DFT results

- cubic Laves phase Pt$_{2}$Gd: B3LYP volume of the conventional unit cell (Z = 8) 474.0 Å³
- trigonal Cd$_{2}$SeTe in P3m1, No. 156: PBE cell volume V 132.3 Å³, number of formula units Z 1
- Ca4Te3Se in Pm-3m: PBEsol conventional cell volume 238.2 Å³, number of formula units Z 1
- orthorhombic NbTiO$_{4}$ in Cmmm, No. 65: PW91 volume of the unit cell 136.0 Å³, number of formula units Z 2